DFT results

At the r2SCAN+rVV10 level, GaBaSbO (P6₃mc) shows a magnetic moment per atom of 0.00 μB/atom.